Calculated properties

Rb2Mg3ScF12 (R-3m) | hybrid DFT (HSE06) | computed energy gap for one spin direction 9.00 eV